Computed values

Q: What does r²SCAN with HSE06 band edges give for the Li self-interstitial (Li(i)) in lithium orthoniobate (Li3NbO4) in P2/c, No. 13 (growth conditions most conducive to defect formation) (remark: further charges may be stable)?
A: The E_form (E_F at midgap) is -0.49 eV.

Q: What does r²SCAN+rVV10 with HSE06 band edges give for a Bi-on-Ca antisite (Bi(Ca)) in Ca2Bi2Se5 in P-3m1, No. 164 (growth conditions most conducive to defect formation) (remark: further charges may be stable)?
A: The E_form (E_F at midgap) is -0.01 eV.

Q: What does r²SCAN with HSE06 band edges give for the Rb self-interstitial (Rb(i)) in Rb3PdH5 in P4/mbm, No. 127 (chemical potentials set by the host's decomposition products) (remark: further charges may be stable)?
A: The E_form (E_F at midgap) is 0.48 eV.

Task: estimate the r²SCAN with HSE06 band edges result for Er on Zr's site in monoclinic ZrO2 in P21/c (in the growth that favours it most) (remark: further charges may be stable).
Answer: E_form (E_F at midgap) -0.01 eV